DFT results

Q: What does r²SCAN give for Mo2WAl in Fm-3m, no. 225 (same cell size and shape as Ti2WAl)?
A: The e-ph coupling constant is 0.554 and the electron mean free path at 300 K is 3.981 nm.

Task: estimate the r²SCAN result for YCu2Sn2 in C2/m.
Answer: ε_2^inter(0.5 eV) 18, ε_2^inter(0.75 eV) 21, ε_2^inter(1 eV) 22, ε_2^inter(1.25 eV) 22, ε_2^inter(1.5 eV) 24 and ε_2^inter(2 eV) 23

Task: estimate the r²SCAN+rVV10 result for BaP2N4 in P6322, no. 182.
Answer: cell volume per atom 13.1 Å³/atom

Task: estimate the r²SCAN + SOC result for n-type conduction in BaSrNF in R3m, no. 160.
Answer: peak thermoelectric power factor per relaxation time at 300 K 14 ×10¹⁰ W/(m K² s), peak thermoelectric power factor per relaxation time at 600 K 41 ×10¹⁰ W/(m K² s) and peak thermoelectric power factor per relaxation time at 900 K 72 ×10¹⁰ W/(m K² s)